Computed values

Within r²SCAN, Sr₂CoGaN (space group P4/mmm, #123) is found to have an E_form of -0.45 eV/atom.

YPt₇Sb₂P₂ (space group I4/mmm, #139) was studied in r²SCAN, where its DOS(EF) (with SOC) equals 0.30 per eV per atom.

Within mTASK, Ag3P11 (space group Cm) (-1.5% biaxial strain in the (001) plane) is found to have an effective mass of electrons of 0.51 m_0.

AgNbSe₃ (space group Pnma, #62) was studied in r2SCAN+rVV10, where its bulk modulus K equals 22 GPa.

Within RPBE, geikielite (MgTiO₃) is found to have an a-axis lattice constant of 5.139 Å and a lattice parameter c of 14.202 Å. Experimentally, MgTiO3 (R-3) has a = 5.07, c = 13.95 Å (geikielite).

Within HSE06, Cd₄Te₃Se (space group Pmm2, #25) is found to have an electron complexity factor (HSE06) of 0.9, a smallest principal electron effective mass (HSE06) of 0.11 m_0, a maximum eigenvalue of the electron effective mass tensor at the HSE06 level of 0.11 m_0, a smallest HSE06-calculated vertical energy difference between the electron band and the next band near the CB edge of 1.82 eV, an assured HSE06 conduction-band complexity factor of 0.9 and an assured electron DOS mass mde calculated with the HSE06 hybrid functional of 0.10 m_0.

Within r2SCAN-L, MgScCu₄ (space group F-43m, #216) is found to have a calculated E_gap of 0.00 eV.

Within r2SCAN + spin-orbit coupling, Hg₂SnSiP₄ (space group I-4, #82) (remark: The undoped crystal's own electrons and holes change the coefficient by 10 μV/K or more up to 10¹⁸ per cm³ at 900 K, and the second set's often at heavier doping and lower temperature too. Those values hang on the gap, and on giving electrons and holes the same relaxation time. r2SCAN usually makes a gap too narrow. HSE06 gives these bands a gap of 1.17 eV) is found to have a σ/τ (undoped, 600 K) of 0.0024 ×10¹⁸ per Ω m s and a σ/τ (undoped, 900 K) of 0.057 ×10¹⁸ per Ω m s.